We ran r²SCAN+rVV10 on orthorhombic Ca2YRh in Amm2 and found that its calculated electronic band gap of a single layer is 0.00 eV.
When triclinic Li3BiO(OH)4·2H2O in P-1 is calculated with r²SCAN+rVV10, the E above hull is 22 meV/atom, the E_coh is 3.81 eV per atom, the crystal density is 3.81 g cm⁻³ and the E_form (SOC) is -1.361 eV per atom.
We ran DFT-HSE06 on SnSi3 in P-3m1 (on the lattice of GeSi3) and found that its lowest ω_opt(Γ) (< 0 if imaginary) is 33.25 cm^-1.
When Pnma germanium monosulfide (100)/R-3m Bi4Te3(10-14) is calculated with r²SCAN+rVV10, the interface separation energy is 0.327 J m-2, the shortest interatomic distance across the interface is 2.93 Å and the interface dipole barrier is -0.0369 eV.
When tetragonal Au4CuAg4 in I-42m is calculated with DFT-HSE06, the electronic density of states near the Fermi level (within about 0.2 eV) is 0.224 states/eV per atom.
We ran DFT-HSE06 on triclinic ordered In0.5Al1.5BAs3 in P1 and found that its calculated max. energy gap near EF is 0.635 eV and its calculated energy separation between the highest filled and lowest empty states is 0.635 eV.
We ran r²SCAN + SOC on hole-type charge carriers in tetragonal In2Te2S in I41md and found that its thermopower at 600 K for a doping level of 1e+18 cm⁻³ is 638 μV/K, its thermopower at 600 K for a doping level of 1e+19 cm⁻³ is 442 μV/K, its thermopower at 600 K for a doping level of 1e+20 cm⁻³ is 260 μV/K and its thermopower at 600 K for a doping level of 1e+21 cm⁻³ is 101 μV/K.
When RhPdAgIn in F-43m is calculated with DFT-r2SCAN, the imaginary dielectric function ε2 (interband only) at 3 eV is 9.9 and the imaginary dielectric function ε2 (interband only) at 5 eV is 5.3.
When the (10-10) trigonal Sr2H3I surface in P-3m1 (outermost layer half a layer of HI, subsurface SrH) is calculated with DFT-r2SCAN, the γ_surf is 0.49 J m-2.
We ran DFT-r2SCAN on tetragonal WMnPd6 in P4/mmm and found that its g(EF) is 0.30 per eV per atom.
We ran PET-MAD-S 1.6 (machine-learned potential) on trigonal ordered In1.5Al0.5NAs in P3m1 (remark: doubtful: the cell is unstable against strain in DFT) and found that its Voigt–Reuss–Hill shear modulus is 22.39 GPa, its isotropic Young's modulus in the Voigt–Reuss–Hill (VRH) scheme is 61.69 GPa, its stiffness matrix element C11 is 98.87 GPa, its stiffness matrix element C12 is 72.40 GPa, its stiffness matrix element C13 is 65.56 GPa and its stiffness matrix element C33 is 166.7 GPa.
We ran r²SCAN+rVV10 on Ta2OTe4Br10 in P-1 and found that its hole effective mass at 10° from the normal to the ab plane is 0.94 m_0, its hole effective mass at 8 degrees from the direction perpendicular to the bc plane is 3.2 m_0 and its effective mass of holes in the b direction is 11 m_0.
When monoclinic Cm(IO3)3 in P21/c is calculated with r²SCAN shifted to the HSE06 gap, the refractive index extrapolated to infinite wavelength is 1.96, the high-frequency dielectric constant is 3.85, the refractive index n (λ = 589 nm) is 2.00, the static electronic birefringence is 0.093, the 589 nm birefringence is 0.101 and the Abbe number (νd) is 32.
When Fm-3m aluminum(111)/Pnma germanium selenide (100) is calculated with r²SCAN+rVV10 (remark: this method failed a lab check: work of separation), the interface separation energy is 0.587 J m-2.
We ran DFT-r2SCAN on orthorhombic ZrTi2Ge in Cmcm and found that its site magnetic moment (max.) is 0.62 Bohr magnetons, its magnetisation μ0M is 0.00 T, its magnitude of the spin polarization at the Fermi level is 0.00 % and its FM stabilisation energy against the most favourable competing order is -13 meV per magnetic atom.
When tetragonal V3TiRh2 in P4mm is calculated with optB88-vdW, the electronic density of states near the Fermi level (within about 0.2 eV) is 1.230 states/eV per atom.
When tetragonal La2O in P4/mmm is calculated with DFT-r2SCAN, the pressure dependence ∂νi/∂P of the highest-frequency vibration is 9.5 cm-1/GPa, the Grueneisen coefficient of the highest-lying vibrational mode is 2.47, the lowest Grüneisen parameter among modes from 50 cm-1 upward is 0.8 and the B is 73 GPa.
We ran r²SCAN with HSE06 band edges on ScGa2 on α-Ga2O3(0001) (remark: this method failed its lab check) and found that its electron barrier height is -0.18 eV and its hole barrier height is 4.81 eV.
We ran DFT-r2SCAN on Na4Sc3NpSe8 in R-3m and found that its E above hull is 18 meV/atom, its E_coh is 4.37 eV per atom, its crystal density is 4.72 g cm⁻³ and its E_form (SOC) is -1.797 eV per atom.
When Ca4ZnGa3 in Pmm2 is calculated with DFT-r2SCAN, the electric field gradient (EFG) Vzz at zinc nuclei is 7.45 ×10²¹ V/m², the quadrupole asymmetry parameter for zinc is 0.76, the abs(CQ) for Zn is 22.0 MHz and the highest nuclear quadrupole resonance frequency of zinc is 6.05 MHz.
We ran DFT-r2SCAN on SrCa3Sn2 in Pmc21 and found that its single-crystal elastic constant C44 is 19.3 GPa, its single-crystal elastic constant C55 is 27.8 GPa and its single-crystal elastic constant C66 is 21.3 GPa.
We ran PBEsol + SOC on rhombohedral BaCa2Ag2Sn2 in R-3m and found that its phonon energy ħω below which 50% of the resistivity ρ(77 K) arises is 8.9 meV.
When tetragonal FrCuF4 in P4/mbm is calculated with DFT-r2SCAN, the Cu 3d orbital occupancy per atom is 8.8, the mean energy of the filled copper 3d states measured from the valence band edge is -2.21 eV, the F 2p orbital occupancy per atom is 5.6 and the mean energy of the filled fluorine 2p states measured from the valence band edge is -2.25 eV.
We ran DFT-HSE06 on Ruddlesden-Popper Ba4Zr3S10 in I4/mmm (+3% uniaxial deformation along [110], cell otherwise fixed) and found that its calculated lowest direct band-gap energy E_dir is 1.579 eV, its strain-induced change in total energy is 8.048 meV/atom and its applied uniaxial stress (σ > 0 for tension) is 3.173 GPa.